Calculated properties

Within r2SCAN meta-GGA, RbYW₂O₈ (space group C2/c, #15) is found to have a mean atoms-in-molecules (AIM) charge on Rb of 0.88 e, a mean atoms-in-molecules (AIM) charge on Y of 2.33 e, a mean atoms-in-molecules (AIM) charge on W of 3.08 e and a mean atoms-in-molecules (AIM) charge on O of -1.17 e.
Within r2SCAN meta-GGA, HoMg₂Cu₉ (space group P6₃/mmc, #194) is found to have a mean atoms-in-molecules (AIM) charge on Ho of 1.62 e, a mean atoms-in-molecules (AIM) charge on Mg of 1.55 e and a mean atoms-in-molecules (AIM) charge on Cu of -0.52 e.
Within r2SCAN meta-GGA, ordered Sc₂Sn₀.₅Si₀.₅C (space group P6̄m2, #187) is found to have a mean atoms-in-molecules (AIM) charge on Sc of 1.66 e, a mean atoms-in-molecules (AIM) charge on Sn of -1.00 e, a mean atoms-in-molecules (AIM) charge on Si of -1.24 e and a mean atoms-in-molecules (AIM) charge on C of -2.21 e.
Within r2SCAN+rVV10, Na₃YbCl₆ (space group R3, #146) is found to have a mean atoms-in-molecules (AIM) charge on Na of 0.89 e, a mean atoms-in-molecules (AIM) charge on Yb of 2.07 e and a mean atoms-in-molecules (AIM) charge on Cl of -0.79 e.
Ag2HgSn2Br6 (space group P-1) was studied in r2SCAN+rVV10, where its mean atoms-in-molecules (AIM) charge on Ag equals 0.49 e, its mean atoms-in-molecules (AIM) charge on Hg equals 0.02 e, its mean atoms-in-molecules (AIM) charge on Sn equals 1.16 e and its mean atoms-in-molecules (AIM) charge on Br equals -0.55 e.
Within r2SCAN meta-GGA, La₂Cu₃AuAs₄ (space group P4̄m2, #115) is found to have a mean atoms-in-molecules (AIM) charge on La of 1.65 e, a mean atoms-in-molecules (AIM) charge on Cu of 0.08 e, a mean atoms-in-molecules (AIM) charge on Au of -0.54 e and a mean atoms-in-molecules (AIM) charge on As of -0.75 e.
CaCuAg (space group P2₁/c, #14) was studied in r2SCAN meta-GGA, where its mean atoms-in-molecules (AIM) charge on Ca equals 1.37 e, its mean atoms-in-molecules (AIM) charge on Cu equals -0.63 e and its mean atoms-in-molecules (AIM) charge on Ag equals -0.74 e.
Within r2SCAN meta-GGA, RhPdCu₃ (space group Cm, #8) is found to have a mean atoms-in-molecules (AIM) charge on Rh of -0.19 e, a mean atoms-in-molecules (AIM) charge on Pd of -0.25 e and a mean atoms-in-molecules (AIM) charge on Cu of 0.15 e.